First-principles data

crystal & space group & functional & remark & result \\
\hline
HfMn2AsP & P4/nmm & DFT (PBEsol) & - & cell volume 137.0 Å³; number of formula units Z 2 \\
NbIr$_2$ & I4$_1$/amd, No. 141 & DFT (r2SCAN) & - & conventional cell volume 366.7 Å³; number of formula units Z 8 \\
KSc$_2$Se$_6$ & Immm, No. 71 & r2SCAN+rVV10 & - & cell volume V (18 atoms) 449.8 Å³ \\
Sc2VTe3 & P63/mcm & r2SCAN+rVV10 & - & volume of the conventional unit cell 294.6 Å³; number of formula units Z 2 \\
CaSO$_4$ & F-43m, No. 216 & MACE-MPA-0+D3(BJ) (machine-learned potential) & - & volume of the unit cell 610.3 Å³; number of formula units Z 4; volume per atom 25.43 Å³ \\
TaNbAs4 & P2/m & DFT (PBEsol) & - & unit cell volume 212.4 Å³; number of atoms in the cell 12 \\
WTiTe$_4$ & Cmm2, No. 35 & rev-vdW-DF2 & - & cell volume V 315.6 Å³; number of formula units Z 2 \\
Ti5MoCu2 & I4/mmm & EAM (force field) & - & unit cell volume (16 atoms) 257.0 Å³; volume per atom 16.06 Å³ \\
PdNiCl$_6$ & R-3, No. 148 & DFT (PBEsol) & not the ground state & conventional cell volume (hexagonal axes, Z = 3) 471.2 Å³ \\
BaAuBi & P-6m2, No. 187 & r2SCAN+rVV10 & - & unit cell volume (3 atoms) 97.71 Å³ \\
BaAg2Se2 & I41/amd & vdW-DF-cx & - & unit cell volume (20 atoms) 565.5 Å³ \\
BeCdSn$_2$P$_4$ & I-4, No. 82 & DFT (r2SCAN) & - & cell volume V 360.6 Å³; number of formula units Z 2 \\
SnWO$_5$ & Pmn2$_1$, No. 31 & DFT (PBE) & - & unit-cell volume (Z = 2) 204.0 Å³ \\
Co$_2$Pt$_3$CuAl$_6$ & Pmm2, No. 25 & DFT (PBEsol) & - & volume of the conventional unit cell (Z = 1) 157.4 Å³ \\
Cd$_5$HgS$_3$Te$_3$ & Cm, No. 8 & hybrid DFT (HSE06) & - & volume of the unit cell 725.4 Å³; number of formula units Z 2 \\
Ir$_5$CuAl$_4$ & P4/mmm, No. 123 & DFT (r2SCAN) & - & conventional cell volume 132.9 Å³; number of atoms in the cell 10 \\
Pu$_3$GeC & P6$_3$/mmc, No. 194 & DFT (r2SCAN) & - & unit cell volume 212.5 Å³; number of atoms in the cell 10 \\
LiSr2LaSe4 & P2/m & HISS & - & volume of the conventional unit cell 228.6 Å³; number of formula units Z 1 \\
RhPt$_2$Al$_3$ & P4/mmm, No. 123 & PET-OMAD-S (machine-learned potential) & - & volume of the conventional unit cell (6 atoms) 83.37 Å³; volume per atom 13.89 Å³ \\
YPS$_4$ & I-4, No. 82 & optB88-vdW & - & cell volume V 278.9 Å³; number of atoms in the cell 12 \\
MnFeSn$_2$ & P4/mmm, No. 123 & PET-OMat-S (machine-learned potential) & not the ground state & cell volume 62.03 Å³; number of formula units Z 1 \\
Ti$_2$ScAlO$_6$ & P4/mmm, No. 123 & DFT (PBE) & - & volume of the unit cell (Z = 1) 109.5 Å³; volume per atom 10.95 Å³ \\
ordered Cd$_{0.75}$Mg$_{0.25}$S & Cmmm, No. 65 & PET-OMat-S (machine-learned potential) & - & cell volume V (16 atoms) 322.7 Å³ \\
La$_2$CdSnO$_6$ & P2$_1$/c, No. 14 & PET-MAD-S 1.6 (machine-learned potential) & - & unit cell volume 284.0 Å³; number of formula units Z 2; volume per atom 14.20 Å³ \\